* PtP2(110)/cubic GaN(110) interface: r2SCAN+rVV10 with HSE06 band edges valence offset (film less substrate) 1.37 eV, conduction offset (film less substrate) 0.13 eV
* SnO2(101)/PbZrO3(011) interface: r2SCAN+rVV10 with HSE06 band edges valence offset (film less substrate) -1.27 eV, conduction offset (film less substrate) -1.95 eV
* cubic CdS(110)/AlGaAs2(100) [zincblende (110)] interface, fit 3: HSE (remark: this method missed its lab check) valence offset (film less substrate) -1.28 eV, conduction offset (film less substrate) -0.93 eV
* SnTe(110)/MgWO4(010) interface: r2SCAN+rVV10 with HSE06 band edges valence offset (film less substrate) 3.48 eV, conduction offset (film less substrate) -1.08 eV
* Ca3PN(110)/CuInS2(110) interface: r2SCAN+rVV10 with HSE06 band edges valence offset (film less substrate) 0.618 eV, conduction offset (film less substrate) 1.05 eV
* F-43m BP(110) on F-43m ZnS(110): r2SCAN+rVV10 with HSE06 band edges valence offset (film less substrate) 1.86 eV, conduction offset (film less substrate) 0.41 eV
* Cu2HgSiS4(110)/ZnRh2O4(111) interface: r2SCAN+rVV10 with HSE06 band edges valence offset (film less substrate) 0.45 eV, conduction offset (film less substrate) -0.84 eV
* cubic GaN(100)/Ba5Sb4(001) interface: r2SCAN+rVV10 with HSE06 band edges valence offset (film less substrate) -1.23 eV, conduction offset (film less substrate) 1.06 eV
* Ag3PS4(010)/Cu3PSe4(010) interface: r2SCAN+rVV10 with HSE06 band edges valence offset (film less substrate) -0.836 eV, conduction offset (film less substrate) 0.388 eV
* tetragonal GeO2(100)/tetragonal ZrO2(100) interface: r2SCAN+rVV10 with HSE06 band edges valence offset (film less substrate) -0.05 eV, conduction offset (film less substrate) -1.99 eV
* P-6m2 GaSe(0001) on Immm Na2PtO2(010): r2SCAN+rVV10 with HSE06 band edges valence offset (film less substrate) -0.422 eV, conduction offset (film less substrate) -1.83 eV
* Cu3VSe4(110)/ZnAl2O4(110) interface: r2SCAN+rVV10 with HSE06 band edges valence offset (film less substrate) 3.11 eV, conduction offset (film less substrate) -1.23 eV
* Cmcm Sr2Ta2O7(010) on I-42d CuGaSe2(110): r2SCAN+rVV10 with HSE06 band edges valence offset (film less substrate) -3.17 eV, conduction offset (film less substrate) -0.176 eV
* AlSb(100)/Cu2CdSnTe4(001) interface: r2SCAN+rVV10 with HSE06 band edges valence offset (film less substrate) 0.52 eV, conduction offset (film less substrate) 1.56 eV
* P-1 CaGe2O5(100) on Cm ScAl3N4(010) [wurtzite (11-20)]: r2SCAN+rVV10 with HSE06 band edges valence offset (film less substrate) -2.00 eV, conduction offset (film less substrate) -2.37 eV
* I-42d AgInSe2(110) on F-43m CuI(110): HSE (remark: not checked against measurements) valence offset (film less substrate) -0.50 eV, conduction offset (film less substrate) -2.16 eV